{"compound": "Zn2FeNpO6", "space_group": "P-1", "method": "r²SCAN+U", "saturation magnetic polarisation J_s [T]": 0.49}
{"compound": "LaScSn", "space_group": "I4/mmm", "method": "r2SCAN", "saturation magnetic polarisation J_s [T]": 0.13, "P(E_F) [%]": 68}
{"compound": "K4Ce3ThS8", "space_group": "R-3m", "method": "r²SCAN+rVV10", "saturation magnetic polarisation J_s [T]": 0.097, "P(E_F) [%]": 73}
{"compound": "K2Ag2NiCl6", "space_group": "C2/m", "method": "r²SCAN+U+rVV10", "saturation magnetic polarisation J_s [T]": 0.076}
{"compound": "Sc5Ga2Sb", "space_group": "I4/mcm", "method": "r2SCAN", "saturation magnetic polarisation J_s [T]": 0.14, "P(E_F) [%]": 70}
{"compound": "La7Rh2Ge2", "space_group": "Imm2", "method": "r2SCAN", "saturation magnetic polarisation J_s [T]": 0.055, "P(E_F) [%]": 13}
{"compound": "Na2InPuI6", "space_group": "R3", "method": "r²SCAN+rVV10", "saturation magnetic polarisation J_s [T]": 0.14}
{"compound": "Li2Np3PuS6", "space_group": "C2/m", "method": "r2SCAN", "saturation magnetic polarisation J_s [T]": 0.81, "P(E_F) [%]": 42}